| Formula | Space group | Method | Result | expt. |
|---|---|---|---|---|
| trivanadium tetrasulfide (V3S4) | P63/m, no. 176 | DFT (r2SCAN) | heat capacity Cv at 50 K 22.4 J/(mol K); heat capacity Cv at 100 K 72.1 J/(mol K); heat capacity Cv at 200 K 132.3 J/(mol K); heat capacity Cv at 298 K 153.3 J/(mol K); heat capacity Cv at 600 K 168.7 J/(mol K); heat capacity Cv at 1000 K 172.2 J/(mol K) | - |
| InAg4Y5 | P4/mmm, no. 123 | DFT (r2SCAN) | ΔE_hull 7 meV/atom; cohesive energy per atom 3.83 eV atom⁻¹; density of states at the Fermi energy 0.67 per eV per atom; Sommerfeld constant without mass enhancement 15.9 mJ/(mol K²); ρ_calc 6.75 g/cm³ | - |
| Ag6GaAl | P4/mmm | DFT (r2SCAN) | ΔE_hull 48 meV/atom; cohesive energy per atom 2.95 eV atom⁻¹; density of states at the Fermi energy 0.29 per eV per atom; Sommerfeld constant without mass enhancement 5.52 mJ/(mol K²); ρ_calc 9.20 g/cm³ | - |
| body-centered tetragonal indium (In) | - | DFT (r2SCAN) | phonon entropy Sph(50 K) 17.8 J/(mol K); phonon entropy Sph(100 K) 32.7 J/(mol K); phonon entropy Sph(200 K) 49.3 J/(mol K); phonon entropy Sph(298 K) 59.2 J/(mol K); phonon entropy Sph(600 K) 76.5 J/(mol K); phonon entropy Sph(1000 K) 89.3 J/(mol K) | standard entropy 57.82 J/(mol K) (298.15 K) |
| Ta2RhSi2 | C2/m | DFT (r2SCAN) | ΔE_hull 88 meV/atom; cohesive energy per atom 6.82 eV atom⁻¹; density of states at the Fermi energy 0.31 per eV per atom; Sommerfeld constant without mass enhancement 3.65 mJ/(mol K²); ρ_calc 11.6 g/cm³; heat of formation with spin-orbit effects included -0.677 eV atom⁻¹ | - |
| ZnTi2N | Cmcm, no. 63 | PBEsol+DMFT | electronic heat capacity coefficient 6.156 mJ/(mol K²) | - |
| Cs3Al2F9 | P63/mmc | DFT (r2SCAN) | heat capacity Cv at 50 K 95 J/(mol K); heat capacity Cv at 100 K 167 J/(mol K); heat capacity Cv at 200 K 251 J/(mol K); heat capacity Cv at 298 K 291 J/(mol K); heat capacity Cv at 600 K 332 J/(mol K); heat capacity Cv at 1000 K 343 J/(mol K) | - |
| Au2YSi | Pnma, no. 62 | DFT (r2SCAN) | ΔE_hull 0.0 meV/atom; cohesive energy per atom 4.66 eV atom⁻¹; density of states at the Fermi energy 0.30 per eV per atom; Sommerfeld constant without mass enhancement 2.84 mJ/(mol K²); ρ_calc 11.15 g/cm³; heat of formation with spin-orbit effects included -0.783 eV atom⁻¹ | - |
| Mg2BaAs2 | I4/mmm, no. 139 | DFT (PBEsol) | third-law entropy at 298.15 K 180.15 J/(mol K) | - |
| Na8GdGa6Ge5O24(CH4)(BH4) | P2, no. 3 | a learned potential, harmonic, at constant volume, without any electrons' part, on a structure that the potential relaxed and DFT didn't | constant-volume heat capacity CV at 298 K (MLIP, harmonic approximation) 929 J/(mol K) | - |
| Mn5SiB2 | I4/mcm, no. 140 | DFT (r2SCAN) | heat capacity Cv at 50 K 12.8 J/(mol K); heat capacity Cv at 100 K 60.0 J/(mol K); heat capacity Cv at 200 K 127.2 J/(mol K); heat capacity Cv at 298 K 158.4 J/(mol K); heat capacity Cv at 600 K 187.2 J/(mol K); heat capacity Cv at 1000 K 195.2 J/(mol K) | - |
| Fe4NdSb12 skutterudite | - | DFT (r2SCAN) | ΔE_hull 63 meV/atom; density of states at the Fermi energy 0.21 per eV per atom; Sommerfeld constant without mass enhancement 8.5 mJ/(mol K²); ρ_calc 7.86 g/cm³; net non-4f magnetic moment 0.00 μB per formula unit | - |
| palladinite (palladium oxide) (PdO) | - | DFT (r2SCAN) | lowest q = 0 optical phonon frequency ν_opt (minus sign if imaginary) 156.8 1/cm; directionally averaged linear coefficient of thermal expansion (CTE) at room temperature 5.178 ×10⁻⁶ K⁻¹; basal-plane linear expansion coefficient α⊥ at room temperature 5.002 ×10⁻⁶ K⁻¹; c-axis coefficient of thermal expansion (CTE) at room temperature 5.529 ×10⁻⁶ K⁻¹; Grüneisen γ(300 K) 1.061; constant-pressure heat capacity at room temperature 38.50 J/(mol K) | linear thermal expansion coefficient 6.7 10⁻⁶/K (tetragonal, along a, 293 to 1023 K), linear thermal expansion coefficient 7.7 10⁻⁶/K (tetragonal, along c, 293 to 1023 K), heat capacity 31.4 J/(mol K) (298 K) |
| PtRh3Ba8 | R-3m, no. 166 | r²SCAN+rVV10 | ΔE_hull 24 meV/atom; cohesive energy per atom 3.74 eV atom⁻¹; density of states at the Fermi energy 0.70 per eV per atom; Sommerfeld constant without mass enhancement 19.7 mJ/(mol K²); ρ_calc 5.35 g/cm³; heat of formation with spin-orbit effects included -0.270 eV atom⁻¹ | - |
| ZnScY2N | P4/mmm, no. 123 | DFT (r2SCAN) | ΔE_hull 63 meV/atom; cohesive energy per atom 4.68 eV atom⁻¹; density of states at the Fermi energy 0.75 per eV per atom; Sommerfeld constant without mass enhancement 8.85 mJ/(mol K²); ρ_calc 5.00 g/cm³ | - |
| ScCu3Ba4O9 | Pm-3n, no. 223 | DFT (r2SCAN) | ΔE_hull 0.0 meV/atom; cohesive energy per atom 5.19 eV atom⁻¹; density of states at the Fermi energy 0.10 per eV per atom; Sommerfeld constant without mass enhancement 3.9 mJ/(mol K²); ρ_calc 6.17 g/cm³ | - |